Q: What does DFT (PBEsol) give for RbCsZn2As2 (P-3m1)?
A: The unit cell volume is 172.5 Å³, the number of formula units Z is 1 and the volume per atom is 28.76 Å³.

Task: estimate the DFT (PBEsol) result for chalcopyrite CdSnAs2 (I-42d).
Answer: cell volume 447.4 Å³ and number of atoms in the cell 16

Q: What does r2SCAN meta-GGA give for K2ScCrS4 (P2/m)?
A: The unit cell volume (8 atoms) is 173.8 Å³.

Q: What does r2SCAN meta-GGA give for CrFe5Pt6 (Cmmm)?
A: The unit cell volume is 335.8 Å³ and the number of atoms in the cell is 24.

Q: What does DFT (PBEsol) give for Cu2P (P4/nmm)?
A: The unit cell volume is 75.77 Å³, the number of atoms in the cell is 6 and the volume per atom is 12.63 Å³.

Q: What does r2SCAN+rVV10 give for KCaTaS4 (P21/m)?
A: The unit cell volume (14 atoms) is 375.5 Å³.

Q: What does rev-vdW-DF2 give for CuSnO2 (P4mm)?
A: The unit cell volume is 63.94 Å³ and the number of formula units Z is 1.

Task: estimate the DFT (PBE) result for rock-salt PbTe (Fm-3m).
Answer: volume of the unit cell 286.6 Å³ and number of formula units Z 4